vdW-DF3-opt1 predicts that A15 Nb has a cell volume (8 atoms) of 144.4 Å³. WC predicts that CaLa2Hg3 (#123) has a cell volume of 159.8 Å³ and a number of atoms in the cell of 6. optB86b-vdW gives InGaTe2 (#187) a cell volume of 266.0 Å³, a number of atoms in the cell of 8 and a volume per atom of 33.25 Å³. MACE-MPA-0 (machine-learned potential) predicts that Sc4CdAg (#65) has a cell volume of 275.3 Å³ and a number of formula units Z of 2.